First-principles data

| Crystal | Space group | Case | Functional | Formation energy with Fermi level at valence band top (charge +1) [eV] | Formation energy with Fermi level at valence band top (charge 0) [eV] |
|---|---|---|---|---|---|
| PtS | P42/m | interstitial H, in the growth that favours it most | r2SCAN with HSE06 band edges | 0.05 | 1.27 |